With r2SCAN meta-GGA, we obtain for orthorhombic Ba2O5Re (Pnma) a single-crystal elastic constant C44 of 40.8 GPa, a single-crystal elastic constant C55 of 36.7 GPa and a single-crystal elastic constant C66 of 38.6 GPa.